First-principles data

In0.967B0.033N [P63mc], random alloy / HSE06 / theoretical band gap: 0.75 eV